Mn15Ni16Pd (Fm-3m) / r2SCAN / unit cell volume: 1588 Å³ / number of formula units Z: 4 / volume per atom: 12.41 Å³
La4MgNi2 (Cc, #9) / r2SCAN / unit-cell volume (Z = 4): 771.4 Å³ / volume per atom: 27.55 Å³
MgWOsZn (F-43m, #216) / r2SCAN / unit cell volume: 235.2 Å³ / number of atoms in the cell: 16 / volume per atom: 14.70 Å³
Ag2CdSnTe2SSe (P1, #1) / PBEsol / unit cell volume (8 atoms): 229.8 Å³ / volume per atom: 28.73 Å³
HfCuGeAs (P4/nmm, #129) / r2SCAN / unit cell volume: 130.8 Å³ / number of formula units Z: 2
L12 TaCo3 / HSE06 / volume of the unit cell (Z = 1): 46.14 Å³
Hf3CO2 (Immm, #71) / PBEsol / unit cell volume: 141.7 Å³ / number of atoms in the cell: 12 / volume per atom: 11.81 Å³
CoNiSi4 (R-3m) / PBEsol / volume of the unit cell (hexagonal axes): 227.6 Å³ / number of formula units Z: 3 / volume per atom: 12.65 Å³
Zr4V4SiGe3 (I4mm) / HSE06 / unit-cell volume: 396.5 Å³ / number of formula units Z: 2
alpha-NaMnO2 (C2/m) / PBE / unit cell volume (Z = 2): 86.40 Å³ / volume per atom: 10.80 Å³
α-PbO (P4/nmm) / r²SCAN+rVV10 / volume of the unit cell (Z = 2): 79.45 Å³
Mn2Co (P-3m1) / r2SCAN / unit cell volume: 37.38 Å³ / number of atoms in the cell: 3 / volume per atom: 12.46 Å³
KLiO (I4/mmm) / r2SCAN / volume of the unit cell: 472.2 Å³ / number of formula units Z: 8
Zr3ZnIn2 (P4/mmm, #123) / MACE-MPA-0 (machine-learned potential) / unit cell volume (6 atoms): 126.0 Å³ / volume per atom: 21.00 Å³
MgPt5 (Cmmm, #65) / PET-OMAD-S (machine-learned potential) / unit-cell volume: 179.4 Å³ / number of atoms in the cell: 12
BiBr (C2/m) / rVV10 / volume of the unit cell (Z = 8): 568.3 Å³
CaYIr (F-43m) / r2SCAN / volume of the conventional unit cell (12 atoms): 312.4 Å³ / volume per atom: 26.03 Å³
SnSiC2 (P3m1, #156) / PET-MAD-S 1.6 (machine-learned potential) / cell volume: 105.3 Å³ / number of formula units Z: 2
GaB5N5P (P3m1, #156) / r²SCAN+D3(BJ) / cell volume: 111.1 Å³ / number of formula units Z: 1 / volume per atom: 9.262 Å³
ZnCdAs8 (P-1, #2) / r2SCAN / cell volume: 232.9 Å³ / number of formula units Z: 1
LuTiSn (P4/nmm, #129) / HSE06 / unit-cell volume (Z = 2): 138.4 Å³
SnO2 (P3221, #154) / MACE-MPA-0 (machine-learned potential) / cell volume: 174.2 Å³ / number of formula units Z: 3
Hg3Zn2CdSe3Te3 (Cm, #8) / r2SCAN / volume of the unit cell (Z = 2): 721.3 Å³
NiAu (R-3m) / MACE-MPA-0 (machine-learned potential) / conventional cell volume (hexagonal axes): 88.52 Å³ / number of formula units Z: 3 / volume per atom: 14.75 Å³